First-principles data

| formula | space group | case | functional | remark | result |
|---|---|---|---|---|---|
| Mg3HgSe4 | Pmn21 | F on Se's site, site 4b at 0.24 0.34 0.87 | r2SCAN+rVV10 with HSE06 band edges | further charges may be stable | transition level above valence band (+1/-1) 1.80 eV; transition level below conduction band (+1/-1) 0.77 eV |
| SrCaMg₂Sn₂ | P3m1 | n-type carriers | HSE06 + spin-orbit coupling | - | Seebeck coefficient at 300 K (doping 1e+18 per cm³) -24 μV/K; Seebeck coefficient at 300 K (doping 1e+19 per cm³) -25 μV/K; Seebeck coefficient at 300 K (doping 1e+20 per cm³) -26 μV/K; Seebeck coefficient at 300 K (doping 1e+21 per cm³) -22 μV/K |
| TlLaI | R3̄m | - | r2SCAN+rVV10 | - | calculated band gap 0.5 eV |
| Y2IrO6 | P42/mnm | - | r2SCAN | - | net magnetic moment 0.0 μB/atom |